Computed values

Co3Ca2O8 (P-1, #2) / r2SCAN+U / vibrational Helmholtz energy A_vib at 50 K 76 meV atom⁻¹ / vibrational Helmholtz energy A_vib at 100 K 76 meV atom⁻¹ / vibrational Helmholtz energy A_vib at 200 K 70 meV atom⁻¹ / vibrational Helmholtz energy A_vib at 298 K 58 meV atom⁻¹ / vibrational Helmholtz energy A_vib at 600 K -14 meV atom⁻¹ / vibrational Helmholtz energy A_vib at 1000 K -162 meV atom⁻¹